Simulation summary

Within HSE06+SOC, Na3Bi in Fm-3m is found to have a Seebeck coefficient S of the undoped material at 300 K of -65 μV/K, a Seebeck coefficient S of the undoped material at 600 K of -67 μV/K and a Seebeck coefficient S of the undoped material at 900 K of -86 μV/K.
Within r2SCAN+SOC, monoclinic palladium(II) nitrate in P2$_{1}$/c is found to have a Seebeck coefficient S of the undoped material at 900 K of 641 μV/K.
LaP2 in Cc was studied in r2SCAN+SOC (remark: The undoped crystal's own electrons and holes change the coefficient by 10 μV/K or more up to 10¹⁸ per cm³ at 600 K and up to 10¹⁹ at 900 K, and the second set's often at heavier doping and lower temperature too. Those values, of which some even have their sign reversed, hang on the gap, and on giving electrons and holes the same relaxation time. r2SCAN usually makes a gap too narrow. HSE06 gives these bands a gap of 1.02 eV), where its Seebeck coefficient S of the undoped material at 600 K equals -371 μV/K and its Seebeck coefficient S of the undoped material at 900 K equals -360 μV/K.
Within HSE06+SOC, rhombohedral MgSb$_{2}$Te$_{4}$ in R-3m is found to have an a-axis Seebeck coefficient α$_{a}$ (undoped, T = 300 K) of -444 μV/K, an a-axis Seebeck coefficient α$_{a}$ (undoped, T = 600 K) of -242 μV/K, an a-axis Seebeck coefficient α$_{a}$ (undoped, T = 900 K) of -183 μV/K, a thermopower S (undoped, c direction, 300 K) of 389 μV/K, a thermopower S (undoped, c direction, 600 K) of 97 μV/K and a thermopower S (undoped, c direction, 900 K) of -140 μV/K.
Within HSE06+SOC, monoclinic Hg₂Ge₂AsP₃ in C2 is found to have a S (undoped, highest-σ direction, 300 K) of -355 μV/K, a S (undoped, highest-σ direction, 600 K) of -260 μV/K, a S (undoped, highest-σ direction, 900 K) of -185 μV/K, a 300 K undoped thermopower along the axis of second-highest σ of -651 μV/K, a 600 K undoped thermopower along the axis of second-highest σ of -308 μV/K and a 900 K undoped thermopower along the axis of second-highest σ of -198 μV/K.
Within r2SCAN+SOC, Ag2GaAlO4 in P-3m1 is found to have a Seebeck coefficient S of the undoped material at 900 K of -468 μV/K.
orthorhombic zinc orthostannate in Cmmm was studied in r2SCAN+SOC (remark: The undoped crystal's own electrons and holes change the coefficient by 10 μV/K or more up to 10¹⁸ per cm³ at 900 K, and the second set's often at heavier doping and lower temperature too. Those values hang on the gap, and on giving electrons and holes the same relaxation time. r2SCAN usually makes a gap too narrow. HSE06 gives these bands a gap of 2.49 eV), where its a-axis Seebeck coefficient α$_{a}$ (undoped, T = 900 K) equals -376 μV/K, its Seebeck coefficient S$_{b}$ of the undoped material at 900 K equals -722 μV/K and its thermopower S (undoped, c direction, 900 K) equals -708 μV/K.
Within r2SCAN+SOC, hexagonal AuBiYb in P6$_{3}$mc (remark: The undoped crystal's own electrons and holes change the coefficient by 10 μV/K or more up to 10²¹ per cm³ at 300 K, up to 10²¹ at 600 K and up to 10²¹ at 900 K, and the second set's often at heavier doping and lower temperature too. Those values, of which some even have their sign reversed, hang on the overlap, and on giving electrons and holes the same relaxation time. r2SCAN can close a real gap) is found to have a Seebeck coefficient S of the undoped material at 300 K of -87 μV/K, a Seebeck coefficient S of the undoped material at 600 K of -105 μV/K and a Seebeck coefficient S of the undoped material at 900 K of -96 μV/K.
Within HSE06+SOC, InAlAs2 in R3m is found to have an a-axis Seebeck coefficient α$_{a}$ (undoped, T = 900 K) of -403 μV/K and a thermopower S (undoped, c direction, 900 K) of -662 μV/K.
Within HSE06+SOC, hexagonal N$_{2}$SZr$_{2}$ in P6$_{3}$/mmc is found to have an a-axis Seebeck coefficient α$_{a}$ (undoped, T = 900 K) of -292 μV/K.
Within HSE06+SOC, orthorhombic germanium(II) oxide in Pmn2$_{1}$ is found to have an a-axis Seebeck coefficient α$_{a}$ (undoped, T = 900 K) of -506 μV/K, a Seebeck coefficient S$_{b}$ of the undoped material at 900 K of -73 μV/K and a thermopower S (undoped, c direction, 900 K) of 285 μV/K.
orthorhombic CuNa$_{2}$P in Cmcm was studied in r2SCAN+SOC (remark: The undoped crystal's own electrons and holes change the coefficient by 10 μV/K or more up to 10¹⁹ per cm³ at 900 K, and the second set's often at heavier doping and lower temperature too. Those values hang on the gap, and on giving electrons and holes the same relaxation time. r2SCAN usually makes a gap too narrow. HSE06 gives these bands a gap of 1.31 eV), where its a-axis Seebeck coefficient α$_{a}$ (undoped, T = 600 K) equals -186 μV/K, its a-axis Seebeck coefficient α$_{a}$ (undoped, T = 900 K) equals -215 μV/K, its Seebeck coefficient S$_{b}$ of the undoped material at 600 K equals -284 μV/K, its Seebeck coefficient S$_{b}$ of the undoped material at 900 K equals -262 μV/K, its thermopower S (undoped, c direction, 600 K) equals -392 μV/K and its thermopower S (undoped, c direction, 900 K) equals -274 μV/K.
tetragonal copper indium telluride in I-42d was studied in r2SCAN+SOC (remark: The undoped crystal's own electrons and holes change the coefficient by 10 μV/K or more up to 10¹⁸ per cm³ at 600 K and up to 10¹⁹ at 900 K, and the second set's often at heavier doping and lower temperature too. Those values, of which some even have their sign reversed, hang on the gap, and on giving electrons and holes the same relaxation time. r2SCAN usually makes a gap too narrow. HSE06 gives these bands a gap of 0.80 eV), where its Seebeck coefficient S of the undoped material at 300 K equals -389 μV/K, its Seebeck coefficient S of the undoped material at 600 K equals -192 μV/K and its Seebeck coefficient S of the undoped material at 900 K equals -139 μV/K.
Within HSE06+SOC, monoclinic InSiTe$_{3}$ in C2/m is found to have a S (undoped, highest-σ direction, 600 K) of 49 μV/K, a S (undoped, highest-σ direction, 900 K) of -83 μV/K, a 600 K undoped thermopower along the axis of second-highest σ of 388 μV/K, a 900 K undoped thermopower along the axis of second-highest σ of 152 μV/K, an undoped Seebeck coefficient along the third-best conducting direction at 600 K of -549 μV/K and an undoped Seebeck coefficient along the third-best conducting direction at 900 K of -363 μV/K.